Calculated properties

At the r²SCAN level, trigonal Mg-Pd-Ga compound Mg3Pd4Ga2 (P-3m1, No. 164) (remark: metallic, and in good metals electrons carry most of the heat) shows a bulk over shear modulus of 4.29, a longitudinal sound speed of 4.40 km/s, a transverse sound speed of 1.86 km/s, a mean sound speed of 2.10 km/s, a Debye temperature of 251 K and a minimum lattice thermal conductivity of 0.73 W/(m K). According to r²SCAN, ThO2 (Fm-3m) has a bulk over shear modulus of 2.13, a longitudinal sound speed of 5.71 km/s, a transverse sound speed of 3.07 km/s, a mean sound speed of 3.43 km/s, a Debye temperature of 417 K and a minimum lattice thermal conductivity of 1.1 W/(m K). Experiment gives it a longitudinal speed of sound of 5.68 km/s (fluorite, polycrystal), a transverse speed of sound of 3.12 km/s (fluorite, polycrystal) and a Debye temperature of 415 K (low-temperature limit). According to r²SCAN, trigonal Ag2GeO6Te (P-31c, No. 163) has a bulk over shear modulus of 7.43, a longitudinal sound speed of 4.60 km/s, a transverse sound speed of 1.56 km/s, a mean sound speed of 1.77 km/s, a Debye temperature of 225 K and a minimum lattice thermal conductivity of 0.78 W/(m K). According to r2SCAN+rVV10, Sc6SnSb5 (C2/m) (remark: metallic, and in good metals electrons carry most of the heat) has a bulk over shear modulus of 2.10, a longitudinal sound speed of 4.62 km/s, a transverse sound speed of 2.49 km/s, a mean sound speed of 2.78 km/s, a Debye temperature of 283 K and a minimum lattice thermal conductivity of 0.62 W/(m K).